Computed values

crystal  space group  method  result
tetragonal CSi6Sn  P-42m  SevenNet-l3i5 (machine-learned potential)  unit cell volume 152.3 Å³; number of atoms in the cell 8
monoclinic Cs4Ge2Hg3Se12Zn3  C2/c  r²SCAN  unit-cell volume (96 atoms) 3018 Å³; volume per atom 31.44 Å³
Sc2Zn3Ge  Fmmm  vdW-DF-C09  unit cell volume (48 atoms) 799.0 Å³
Th3Ge2  P4/mbm  r²SCAN  cell volume (10 atoms) 266.5 Å³; volume per atom 26.65 Å³
hexagonal GeSi2Ta6  P-62m  TM  conventional cell volume 146.9 Å³; number of atoms in the cell 9
BiCl3  Cmcm  r2SCAN+D4  unit cell volume (16 atoms) 406.2 Å³
cubic intermetallic Rh2CuAl  Fm-3m  rMS-RPBEl  volume of the conventional unit cell (16 atoms) 208.4 Å³
monoclinic tin molybdenum selenide (SnMoSe4)  Cm  DFT-LDA  cell volume V (12 atoms) 259.6 Å³
Hf2RuAl3  R-3m  HISS  cell volume V (hexagonal axes, 18 atoms) 298.1 Å³
Sc2InGaN4  R3m  r²SCAN  unit cell volume (hexagonal axes) 268.5 Å³; number of atoms in the cell 24; volume per atom 11.19 Å³
Y2NbVO8  I-4m2  GGA-PBEsol  unit cell volume 330.2 Å³; number of formula units Z 2
trigonal hafnium zirconium carbide (HfZr2C3)  P3m1  GGA-PBEsol  conventional cell volume (Z = 1) 95.40 Å³
CuPb4Se4S4  R3m  GGA-PBE  unit cell volume (hexagonal axes, 39 atoms) 1078 Å³
monoclinic lithium titanium oxide (LiTi2O4)  P2/m  r2SCAN+U  unit-cell volume (Z = 2) 149.9 Å³
monoclinic lanthanum disulphide  C2/m  HSE  unit cell volume 310.6 Å³; number of formula units Z 4
monoclinic Ga2SSeTe  Cc  r²SCAN  cell volume V 580.2 Å³; number of formula units Z 4